{"formula": "orthorhombic barium copper niobium oxide BaCu3NbO5", "sg": "P2221", "xc": "HSE06", "magnetic moment per atom [μB/atom]": 0.00}
{"formula": "ZnMn2O4", "sg": "I41/amd", "xc": "r²SCAN", "mean linear thermal expansion coefficient at room temperature within the full quasi-harmonic approximation (r2SCAN) [ppm/K]": 7.8, "degree of cancellation of the positive thermal expansivity contribution by negative-γ phonon modes at room temperature (r2SCAN meta-GGA) [%]": 1}
{"formula": "Au2BrI", "sg": "P-421m", "case": "-0.5% uniaxial strain along [110]", "xc": "r²SCAN+D3(BJ)", "unit-cell parameter a [Å]": 4.237, "c-axis lattice parameter [Å]": 13.28, "ρ_calc [g/cc]": 8.369, "average nearest-neighbor distance [Å]": 2.520, "min. I–1NN distance [Å]": 2.613, "longest I–neighbour distance in the first coordination sphere [Å]": 2.613}
{"formula": "K2PaSbO6", "sg": "P4/mmm", "xc": "r²SCAN", "distance to the convex hull [meV per atom]": 49, "crystal binding energy relative to isolated atoms [eV atom⁻¹]": 5.32, "ρ_calc [g/cc]": 6.03, "formation enthalpy with spin-orbit coupling [eV atom⁻¹]": -2.565}
{"formula": "tetragonal strontium nickel palladium antimonide Sr2NiPd4Sb3", "sg": "P-4m2", "xc": "r²SCAN", "log-log slope of magnetic moment versus volume": 1.10, "B [GPa]": 85.5}
{"formula": "rhombohedral chromium sesquiselenide (Cr2Se3)", "sg": "R-3c", "xc": "r²SCAN", "NV (300 K) [cm⁻³]": 2.7e+18, "energy offset ΔE to the next same-spin valence band [eV]": 0.42, "absolute energy difference between the majority- and minority-spin VBMs [eV]": 0.30}
{"formula": "tetragonal NbTe4(100) grown on hexagonal Ho(0001), lattice match 3", "xc": "r²SCAN+rVV10", "work of separation [J m⁻²]": 2.33, "minimum atom–atom distance between film and substrate [Å]": 2.95, "contact potential Vc [eV]": 1.53}
{"formula": "rhombohedral discandium trisulfide (Sc2S3)", "sg": "R-3c", "case": "biaxial ε∥ = +1.6%, (11-20) plane", "lab value": "unstrained Sc2S3 (Fddd): band gap = 2.8 eV", "xc": "RS-DDH", "calculated minimum direct band gap [eV]": 2.710}
{"formula": "orthorhombic NaTlAl2(CN2)4", "sg": "P21212", "xc": "HSE06", "calculated E_gap [eV]": 4.20}
{"formula": "orthorhombic intermetallic YMg2Ni", "sg": "Cmcm", "xc": "r²SCAN", "reflectance at 450 nm [%]": 69, "reflectance at 550 nm [%]": 64, "reflectance at 633 nm [%]": 61, "reflectance at 650 nm [%]": 60}
{"formula": "tetragonal vanadium silicide V4Si", "sg": "P42/m", "xc": "r²SCAN", "ΔHf [eV atom⁻¹]": -0.41}
{"formula": "tetragonal YBi(PO4)2", "sg": "I-4m2", "case": "N_O, 8i site at (0.17, 0, 0.66)", "xc": "r²SCAN with HSE06 band edges", "zero-phonon line for electron capture in charge state 0 [eV]": 4.41, "lattice reorganization energy λ (e⁻ capture, initial q = 0) [eV]": 1.47, "average phonon energy ⟨ħω⟩ for electron trapping at a defect of charge 0 [meV]": 72, "lower-bound estimate of the Huang–Rhys parameter S for electron trapping in charge state 0": 20.6, "emission peak energy for radiative electron capture in charge state 0 [eV]": 2.93}
{"formula": "Ca2Nb3Ge4", "sg": "P21/c", "xc": "r²SCAN", "ΔHf [eV atom⁻¹]": -0.57}
{"formula": "monoclinic calcium platinum silicide Ca3PtSi3", "sg": "C2/m", "xc": "r²SCAN", "ratio of absorption cross-section to particle volume for a small sphere suspended in water at wavelengths of 400 to 700 nm [μm²/μm³]": 14, "ratio of absorption cross-section to particle volume for a small sphere suspended in water at wavelengths of 700 to 1350 nm [μm²/μm³]": 8.8}
{"formula": "orthorhombic Ge4Te2SeS", "sg": "Fmm2", "xc": "r²SCAN+rVV10", "solar absorptivity of the opaque material [%]": 38, "visible light transmittance of a 10 nm film [%]": 11, "spectral width of the hyperbolic regime [eV]": 0.00, "⟨ε2^inter⟩ (800–2500 nm)": 25}
{"formula": "tetragonal ordered MgSe0.8Te0.2", "sg": "I4/m", "xc": "PBEsol", "ΔHf [eV atom⁻¹]": -1.16}